Simulation summary

tin niobate (R3m, No. 160), at 300 kelvin / r²SCAN / median mean free path of heat carriers 1.8 nm / median group velocity of heat-carrying phonons 1.7 km/s / median phonon lifetime (heat-carrying modes) 1.0 ps
RbCdAuS₂ (Pcca, No. 54) / HSE / calculated bandgap 3.0 eV [experimental value: RbCdAuS2 (orthorhombic): band gap 2.81 eV]
Pbcm TlF(100) on Pnna GeAsSe(001) / r²SCAN+rVV10 / separation work 0.32 J m⁻² / shortest interfacial contact distance 3.66 Å / interface dipole -0.05 eV
hexagonal Ge2Sb2Te5 (P-3m1), holes / r²SCAN + spin-orbit coupling (remark: The undoped crystal's own electrons and holes change the coefficient by 10 μV/K or more up to 10¹⁸ per cm³ at 300 K, up to 10¹⁹ at 600 K and up to 10²⁰ at 900 K, and the second set's often at heavier doping and lower temperature too. Those values hang on the gap, and on giving electrons and holes the same relaxation time. r2SCAN usually makes a gap too narrow. HSE06 gives these bands a gap of 0.25 eV) / absolute Seebeck coefficient S(T = 900 K) at doping level N = 1e+20 cm⁻³ 210 uV/K / absolute Seebeck coefficient S(T = 900 K) at doping level N = 1e+21 cm⁻³ 85 uV/K
In2GaAlP3Sb (Cm), +2% biaxial strain in the (001) plane, other dimensions held / PET-OMAD-S (machine-learned potential) / lowest q = 0 optical phonon frequency ν_opt (minus sign if imaginary) 57.91 cm⁻¹
NbS3-HP (P21/m), at 300 K / r²SCAN+rVV10 / median mean free path of heat carriers 51 nm / median group velocity of heat-carrying phonons 2.6 km/s / median phonon lifetime (heat-carrying modes) 17 ps
TlPbVBr₆ (P312, No. 149) / r²SCAN+U+rVV10 / m_e* (∥ ab) 8.1 m_0 / effective mass of electrons along the crystallographic c axis 3.0 m_0
Ba₂HOAt (C2/m, No. 12), at 600 kelvin / r²SCAN+rVV10 / median speed of heat-carrying phonons along the highest-κ direction 1.2 km/s / median heat-carrier lifetime in the most thermally conductive direction 2.5 ps
ZnMnF₆ (P-31c, No. 163) / HSE / largest absolute integrated magnetization in any Mn atomic sphere 2.54 μB
FePd₂Ni₅(100) slab (I4/mmm, No. 139), thickness t = 3.6 Å / HSE12s / magnetic moment 1.1 μB/atom
stibnite diantimony trisulfide (Pnma, No. 62) / OFR2 / elastic modulus C33 44.1 GPa / elastic modulus C44 29.6 GPa / elastic modulus C66 5.9 GPa
AuGaTe₂ (P1, No. 1), under biaxial strain of -0.5% in the (001) plane / r²SCAN+D3(BJ) (remark: without LO-TO splitting) / highest-frequency Γ mode without LO–TO splitting 243 cm⁻¹